First-principles data

When V on Mo's site in MoS2 (P63/mmc) is calculated with a hydrogen-like model (on r²SCAN+rVV10's band mass) (remark: a hydrogen-like estimate), the EA − EV is 0.09 eV and the min(ET − EV, EC − ET) for the deepest defect level is 0.09 eV. We ran r²SCAN+rVV10, against HSE06's band edges on substitutional Ga on the Ge site (Ga_{Ge}) in Ge4S3Se (P-1) and found that its EA − EV is 0.55 eV and its min(ET − EV, EC − ET) for the deepest defect level is 0.55 eV. When an interstitial O atom (O_{i}) in BaS3Sn2 (P21/m) is calculated with r²SCAN+rVV10, against HSE06's band edges, the EA − EV is 1.12 eV and the min(ET − EV, EC − ET) for the deepest defect level is 0.73 eV. When an interstitial O atom (O_{i}) in CdTe (cadmium(II) telluride) is calculated with r²SCAN, against HSE06's band edges, the EA − EV is 1.20 eV and the min(ET − EV, EC − ET) for the deepest defect level is 0.31 eV. When an interstitial O atom (O_{i}) in As7Ga8Sb (F-43m) is calculated with r²SCAN, against HSE06's band edges, the EA − EV is 0.80 eV and the min(ET − EV, EC − ET) for the deepest defect level is 0.11 eV. We ran r²SCAN, against HSE06's band edges on substitutional Sb on the Te site (Sb_{Te}) in Be7H4Te5 (P1) and found that its EA − EV is 0.80 eV and its min(ET − EV, EC − ET) for the deepest defect level is 0.80 eV. We ran r²SCAN, against HSE06's band edges on Ag vacancy in AgNb3O8 (C2/c) and found that its EA − EV is 0.49 eV and its min(ET − EV, EC − ET) for the deepest defect level is 0.49 eV.